First-principles data

* Cu₂PtTi (space group Pmn2₁, #31): DFT-r2SCAN total magnetic moment per formula unit 0.00 μB